Computed values

HSE06+SOC run on SrCuScSeS2 in Cmcm, electrons as charge carriers finished: Seebeck coefficient at 300 K and a carrier concentration of 1e+18 cm⁻³ = -468 μV K⁻¹, Seebeck coefficient at 300 K and a carrier concentration of 1e+19 cm⁻³ = -273 μV K⁻¹, Seebeck coefficient at 300 K and a carrier concentration of 1e+20 cm⁻³ = -107 μV K⁻¹, Seebeck coefficient at 300 K and a carrier concentration of 1e+21 cm⁻³ = -32 μV K⁻¹
HSE06+SOC run on Cd4Al6O12Te in I-43m, holes (remark: The holes are so heavy that they may hop rather than move in bands, which the calculation assumes) finished: Seebeck coefficient at 300 K and a carrier concentration of 1e+18 cm⁻³ = 795 μV K⁻¹, Seebeck coefficient at 300 K and a carrier concentration of 1e+19 cm⁻³ = 597 μV K⁻¹, Seebeck coefficient at 300 K and a carrier concentration of 1e+20 cm⁻³ = 398 μV K⁻¹, Seebeck coefficient at 300 K and a carrier concentration of 1e+21 cm⁻³ = 196 μV K⁻¹